Task: estimate the r²SCAN+D4, averaged at 300 K result for FeOCl-type ZrNI.
Answer: direction-averaged hole mass 0.47 mₑ

Task: estimate the DFT-PBEsol result for NbHf2B4N (P63/mmc).
Answer: PBEsol (∂P/∂T)_V at 300 K 4.45 MPa/K

Task: estimate the r²SCAN+U result for ReNi2Sr6O12 (P1) (remark: the magnetic order is undecided).
Answer: maximum local magnetic moment 1.63 μ_B, μ_0M_s 0.04 T and energy change from FM to the most stable non-FM ordering -2.7 meV per magnetic atom

Task: estimate the DFT-PBE result for PbHfO3 (R-3).
Answer: density 7.54 g cm⁻³, energy above the convex hull of competing phases 23 meV per atom and cohesion energy 6.24 eV/atom

Task: estimate the DFT-PBE result for Nb2CuNaO6 (R3) (remark: doubtful: it includes the strain energy of another functional's geometry).
Answer: E_form -2.1 eV/atom

Task: estimate the DFT (LDA) result for NbP (I41md) (at 12 GPa).
Answer: average volume per atom 14 A^3/atom

Q: What does DFT-r2SCAN give for LaBaAgTe3 (Cmcm)?
A: The net spin moment is 0.0 μB/atom.

Task: estimate the DFT (LDA) result for Pb2Ba3Ge7 (C2/m) (remark: doubtful).
Answer: N(E) within ~0.4 eV of EF 0.486 states/eV per atom

Task: estimate the HSE06+D3 result for Na9H4F5 (C2/m).
Answer: net spin moment 0.0 μB/atom

Task: estimate the DFT-PBEsol result for ZnBeS2 (P63mc).
Answer: elastic Debye temperature θD 468.0 K

Q: What does LAK give for WNbC (P4/nmm) (remark: doubtful: it includes the strain energy of another functional's geometry)?
A: The E_form is -0.4 eV/atom.

Q: What does DFT-PBEsol give for rock-salt BaS (Fm-3m) (under biaxial strain of +2% in the (001) plane, other dimensions fixed)?
A: The average nearest-neighbor distance is 3.171 Å, the shortest S–X distance (X in the first shell) is 3.171 Å and the longest S–neighbour distance in the first coordination sphere is 3.234 Å.

Q: What does DFT-PBEsol give for In2NSb (P-4m2) (remark: doubtful: the cell is unstable against strain in DFT)?
A: The elastic constant C11 is 36.73 GPa, the elastic constant C12 is 99.08 GPa, the elastic constant C13 is 67.16 GPa, the elastic constant C33 is 77.79 GPa and the elastic constant C44 is 11.83 GPa.

Task: estimate the DFT-PBE result for BiLaBa4Se4 (P4/nmm).
Answer: E_form -1.9 eV/atom

Task: estimate the DFT-PBEsol result for BeTe (F-43m) (+1.2% equibiaxial strain in (110)).
Answer: lowest optical-branch frequency at the BZ center (negative for an imaginary mode) 456.2 1/cm, directionally averaged lattice thermal conductivity κL at 300 K 77.03 W/(m K) and directionally averaged lattice thermal conductivity at 300 K without isotope scattering 153.2 W/(m K)

Task: estimate the crystal optics for second-harmonic generation (r²SCAN+rVV10's bands, shifted to HSE06's gap) result for SnHPO3 (R3) (wavelength: 1064).
Answer: birefringence at 1064 nm 0.072 and shortest phase-matching SHG output wavelength 353 nm